1. 2H-LiNbSe2 (No. 194): r2SCAN+rVV10 volume of the unit cell 144.2 Å³, number of formula units Z 2
2. YMnScS4 (No. 74): r²SCAN cell volume V (Z = 4) 638.1 Å³
3. MgTiCu2 (No. 123): LDA unit cell volume (4 atoms) 56.37 Å³, volume per atom 14.09 Å³
4. LaCuS2 (No. 14): r²SCAN unit cell volume (16 atoms) 332.0 Å³, volume per atom 20.75 Å³
5. Mg2Cu3Si (P63/mmc): GGA-PBE unit-cell volume 172.9 Å³, number of formula units Z 2
6. Be2CdS2Se (No. 36): PET-OMAD-S (machine-learned potential) unit cell volume (24 atoms) 429.1 Å³, volume per atom 17.88 Å³
7. β-zirconium nitride chloride: optB88-vdW unit cell volume (hexagonal axes) 312.5 Å³, number of atoms in the cell 18
8. LiScCu2Sb2 (No. 164): r²SCAN cell volume V 109.5 Å³, number of atoms in the cell 6
9. Ca2Rh3P (No. 166): HSE unit cell volume (hexagonal axes) 299.1 Å³, number of formula units Z 3
10. U2MnCo3Si4 (No. 115): r²SCAN unit cell volume (10 atoms) 148.3 Å³
11. La2Pd4Pt3AuAg2 (Pm): PET-MAD-S 1.6 (machine-learned potential) unit cell volume 226.3 Å³, number of atoms in the cell 12
12. Ag3Bi (No. 59): HSE cell volume 166.0 Å³, number of formula units Z 2
13. LiPdAl2 (No. 225): LDA volume of the unit cell (16 atoms) 215.9 Å³, volume per atom 13.50 Å³
14. La6Cd3In (No. 25): HISS cell volume V (10 atoms) 325.3 Å³, volume per atom 32.53 Å³
15. Sr2HfSnO6 (No. 12): GGA-PBE conventional cell volume (20 atoms) 276.4 Å³
16. NbNiB (P-62m): r²SCAN cell volume V 198.9 Å³, number of atoms in the cell 18
17. Ag2CaO4 (I41/a): PET-OMat-S+D3(BJ) (machine-learned potential) volume of the unit cell (28 atoms) 356.3 Å³
18. Cu4Hg2Sn2SeSTe6 (Cm): r²SCAN unit cell volume 907.3 Å³, number of formula units Z 2
19. ScInGaN3 (No. 156): GGA-PBEsol volume of the unit cell 66.11 Å³, number of atoms in the cell 6
20. Ni2CuIn (F-43m): LDA cell volume V 197.7 Å³, number of formula units Z 4
21. HfNiGe (F-43m): r²SCAN unit-cell volume (12 atoms) 197.2 Å³, volume per atom 16.43 Å³
22. MgHg2STe2 (P3m1): SG4 cell volume (6 atoms) 182.4 Å³, volume per atom 30.39 Å³
23. Y3CuSe6 (No. 2): GGA-PBEsol conventional cell volume 240.5 Å³, number of atoms in the cell 10, volume per atom 24.05 Å³
24. LaCu3Se3 (Pnma): HSE06+D3 unit cell volume (Z = 4) 527.0 Å³, volume per atom 18.82 Å³
25. lithium chloride (No. 194): r²SCAN unit cell volume (Z = 2) 78.51 Å³
26. BaPd3 (No. 221): GGA-PBE volume of the conventional unit cell 81.84 Å³, number of formula units Z 1
27. Ba3Zn2Pb4 (C2/m): r²SCAN volume of the unit cell 624.9 Å³, number of atoms in the cell 18, volume per atom 34.72 Å³
28. CdMgCl4 (No. 12): PBE+D3(BJ) conventional cell volume 284.8 Å³, number of formula units Z 2
29. ScPdGaAl4 (No. 123): GGA-PBEsol unit cell volume 117.9 Å³, number of formula units Z 1
30. In4AuSb4As (No. 44): GGA-PBEsol unit-cell volume 639.0 Å³, number of formula units Z 2, volume per atom 31.95 Å³
31. Co2PdPtNi5 (No. 1): EAM (force field) unit-cell volume (Z = 1) 105.3 Å³, volume per atom 11.70 Å³
32. HfMoP (No. 189): GGA-PBEsol volume of the conventional unit cell 137.6 Å³, number of formula units Z 3